DFT results

Se2F (space group C2/m, monoclinic)
functional: r2SCAN+D3(BJ)
remark: doubtful
cell length c: 7.819 Å

Zr2Ag3 (space group P4/nmm, tetragonal), +1% biaxial strain parallel to (100)
functional: r²SCAN
cell length c: 15.79 Å
mass density: 8.663 g/cc
average nearest-neighbor distance: 2.898 Å
shortest center-to-vertex distance in the Ag coordination polyhedron: 2.851 Å
longest Ag bond length in the first coordination shell: 3.550 Å
lattice strain perpendicular to the (100) planes: -1.550 %

Mg3ZnSeTe3 (space group R3m, rhombohedral)
functional: r²SCAN
remark: doubtful: two programs disagree under PBEsol
cell length c: 43.43 Å

BN (space group P-6m2, hexagonal), -4.5% [1-100] uniaxial strain
functional: r2SCAN+rVV10
remark: doubtful
cell length c: 6.492 Å
experimental value: unstrained BN (α-BN, graphite type, P-6m2): a = 2.504, c = 6.674 Å